First-principles data

compound & space group & system & functional & result & experiment \\
\hline
Zn$_{3}$YP$_{3}$ & P6$_{3}$/mmc, No. 194 & - & r2SCAN meta-GGA & strongest infrared line 253 cm-1; strongest infrared line's intensity 2392 km/mol; total infrared intensity 4259 km/mol; highest polar longitudinal frequency 372 cm-1 & - \\
dicalcium hexaborate & P2$_{1}$/c, No. 14 & N$_{\mathrm{O}}$ defect, Wyckoff 4e, x = 0.11, y = 0.64, z = 0.03 & r²SCAN with HSE06 band edges & zero phonon line (electron capture at charge 0) 5.12 eV; relaxation energy (electron capture at charge 0) 1.34 eV; mean phonon energy (electron capture at charge 0) 111 meV; lower bound on the Huang Rhys factor (electron capture at charge 0) 12.0; classical barrier to nonradiative capture (electron capture at charge 0) 2.68 eV; emission peak if radiative (electron capture at charge 0) 3.78 eV & - \\
Au$_{4}$GeBi$_{2}$ & P2$_{1}$/m, No. 11 & (110) slab, film thickness 9.0 Å & WC & density of states within about 0.2 eV of the Fermi level 0.320 states/eV per atom & - \\
rhombohedral MoB$_{2}$(10$\bar{1}$4) on tetragonal BaTe$_{3}$(100) & - & - & r²SCAN+rVV10 & shortest distance across 2.29 Å; interface dipole -0.423 eV & - \\
Ba2HgTe3 & Pnma & temperature: 300 & Boltzmann equation in r²SCAN & mean lattice thermal conductivity at 300 K by the Boltzmann equation in r2SCAN 0.57 W/(m K); lattice thermal conductivity in its worst direction at 300 K by the Boltzmann equation in r2SCAN 0.44 W/(m K); ratio of the best direction's lattice thermal conductivity to the worst's at 300 K by the Boltzmann equation in r2SCAN 1.66; mean width of the phonons, as a share of their frequency, at 300 K by the Boltzmann equation in r2SCAN 3.92 %; share of the lattice thermal conductivity that is tunnelling between modes at 300 K by the Boltzmann equation in r2SCAN 22.61 % & - \\
Sr2MgPd4Si3 & P-4m2 & - & r2SCAN meta-GGA & width of hyperbolic range 0.00 eV; mean interband ε2 from 800 to 2500 nm 34 & - \\
GaFe$_{14}$Ti & Cmmm, No. 65 & - & r2SCAN meta-GGA & magnetisation 2.07 T; spin polarisation at Fermi level -28 % & - \\
Ga$_{2}$Co$_{3}$Fe$_{3}$ & Pmmm, No. 47 & - & r2SCAN meta-GGA & shear modulus 84.2 GPa; Young's modulus 218 GPa; Poisson ratio 0.29; density 8.55 g/cm³; hydrostatic bulk modulus 173 GPa; universal anisotropy index 2.6 & - \\
Ca(OH)2 & P-3m1 & - & DFT (PBEsol) & formation energy -1.95 eV per atom & formation enthalpy = -235.8 kcal/mol (portlandite, 298 K) \\
Al$_{2}$InSc$_{2}$N$_{5}$ & R$\bar{3}$m, No. 166 & P = 8 GPa & r2SCAN meta-GGA & lowest optical phonon at the zone centre (negative if imaginary) 109.5 cm⁻¹; mean lattice thermal conductivity at 300 K 16.52 W/(m K); lattice thermal conductivity across the c axis at 300 K 19.10 W/(m K); lattice thermal conductivity along the c axis at 300 K 11.35 W/(m K); mean lattice thermal conductivity at 300 K with a single isotope of each element 16.53 W/(m K) & - \\
USc$_{3}$Tl$_{3}$S$_{8}$ & R$\bar{3}$m, No. 166 & - & r²SCAN+rVV10 & net magnetic moment 0.00 μB per atom & - \\
Ag$_{2}$MgSc & Fm$\bar{3}$m, No. 225 & - & r2SCAN meta-GGA & states at the Fermi level per eV per atom of its element (Sc 3d) 1.42; states at the Fermi level per eV per atom of its element (Ag 4d) 0.055 & - \\